Calculated properties

## KMnPu2Se4 (space group #63)
r2SCAN+rVV10 results
energy above the ground-state hull: 41 meV per atom
cohesive energy per atom: 4.44 eV atom⁻¹
density of states at the Fermi energy: 0.70 per eV per atom
Sommerfeld constant without mass enhancement: 13.20 mJ/(mol K²)
crystallographic density D_x: 6.76 g/cm3
ΔH_f (incl. SOC): -1.586 eV atom⁻¹

## Cu2HgSnTe4 (space group I-42m)
PBEsol results
lowest optical-branch frequency at the BZ center (negative for an imaginary mode): 37.20 1/cm
average linear thermal expansion coefficient at 300 K: 7.663 ppm/°C
Grüneisen coefficient at a temperature of 300 K: 0.863
heat capacity at 300 K under constant pressure: 194.96 J/(mol K)
entropy at 298.15 K: 360.00 J/(mol K)

## Ca3CuSn3 (space group #12)
r²SCAN results
energy above the ground-state hull: 0.0 meV per atom
cohesive energy per atom: 3.49 eV atom⁻¹
density of states at the Fermi energy: 0.26 per eV per atom
Sommerfeld constant without mass enhancement: 4.20 mJ/(mol K²)
crystallographic density D_x: 4.79 g/cm3
ΔH_f (incl. SOC): -0.645 eV atom⁻¹

## NiB (space group #141)
PBEsol+DMFT results
coefficient of the T-linear term in the electronic heat capacity: 2.946 mJ/(mol K²)

## Na2AgP2O7 (space group #15)
r²SCAN results
vibrational contribution to the entropy at 50 K: 22 J/(mol K)
vibrational contribution to the entropy at 100 K: 68 J/(mol K)
vibrational contribution to the entropy at 200 K: 161 J/(mol K)
vibrational contribution to the entropy at 298 K: 236 J/(mol K)
vibrational contribution to the entropy at 600 K: 403 J/(mol K)
vibrational contribution to the entropy at 1000 K: 544 J/(mol K)

## ZnMn3N2 (space group #194)
r²SCAN results
energy above the ground-state hull: 38 meV per atom
cohesive energy per atom: 3.90 eV atom⁻¹
density of states at the Fermi energy: 0.31 per eV per atom
Sommerfeld constant without mass enhancement: 4.38 mJ/(mol K²)
crystallographic density D_x: 6.49 g/cm3

## Ti3TaSn2 (space group P-3m1)
r²SCAN results
energy above the ground-state hull: 9 meV per atom
cohesive energy per atom: 5.08 eV atom⁻¹
density of states at the Fermi energy: 0.57 per eV per atom
Sommerfeld constant without mass enhancement: 8.04 mJ/(mol K²)
crystallographic density D_x: 8.55 g/cm3
ΔH_f (incl. SOC): -0.322 eV atom⁻¹

## YAgHfS4 (space group Imma)
r²SCAN results
vibrational contribution to the entropy at 50 K: 31.5 J/(mol K)
vibrational contribution to the entropy at 100 K: 81.9 J/(mol K)
vibrational contribution to the entropy at 200 K: 168.7 J/(mol K)
vibrational contribution to the entropy at 298 K: 230.3 J/(mol K)
vibrational contribution to the entropy at 600 K: 347.2 J/(mol K)
vibrational contribution to the entropy at 1000 K: 434.7 J/(mol K)

## Pt3AgB (space group #187)
r²SCAN results
energy above the ground-state hull: 12 meV per atom
cohesive energy per atom: 5.47 eV atom⁻¹
density of states at the Fermi energy: 0.31 per eV per atom
Sommerfeld constant without mass enhancement: 3.70 mJ/(mol K²)
crystallographic density D_x: 16.03 g/cm3
ΔH_f (incl. SOC): -0.218 eV atom⁻¹

## Hf3Ti2In3 (space group P63/mcm)
r²SCAN results
energy above the ground-state hull: 0.0 meV per atom
cohesive energy per atom: 4.70 eV atom⁻¹
density of states at the Fermi energy: 0.64 per eV per atom
Sommerfeld constant without mass enhancement: 12.00 mJ/(mol K²)
crystallographic density D_x: 9.75 g/cm3
ΔH_f (incl. SOC): -0.245 eV atom⁻¹

## ordered Ta0.5Nb0.5S2 (space group #109)
PBEsol+DMFT results
coefficient of the T-linear term in the electronic heat capacity: 4.446 mJ/(mol K²)

## YNi11Si (space group C2/m)
r²SCAN results
energy above the ground-state hull: 42 meV per atom
cohesive energy per atom: 4.85 eV atom⁻¹
density of states at the Fermi energy: 1.04 per eV per atom
Sommerfeld constant without mass enhancement: 31.7 mJ/(mol K²)
crystallographic density D_x: 8.25 g/cm3